Within r²SCAN, Y2Ir3Pd2B4 [Fmmm] is found to have a resistivity times mean free path along worst axis of 25.0 ×10⁻¹⁶ Ω m². Within r²SCAN, V2Cr4Al3C3 [C2/c] is found to have a resistivity times mean free path along worst axis of 82.9 ×10⁻¹⁶ Ω m².